Calculations on LaCoRhSi2 (lanthanum cobalt rhodium silicide) in I-4m2, #119 with r2SCAN yield an occupation n_5d per La atom of 2.2, a mean energy of the filled lanthanum 5d states measured from the Fermi level of -2.85 eV, an occupation n_4f per La atom of 0.2, a mean energy of the filled lanthanum 4f states measured from the Fermi level of -2.12 eV, an occupation n_3d per Co atom of 7.9 and a mean energy of the filled cobalt 3d states measured from the Fermi level of -1.99 eV.
With r²SCAN+rVV10, we obtain for C14H11N3O2S in P-1, #2 an occupation n_2p per N atom of 3.0, a band center ε_2p − E_VBM of occupied N states of -5.12 eV, an occupation n_3p per S atom of 4.3 and a band center ε_3p − E_VBM of occupied S states of -1.94 eV.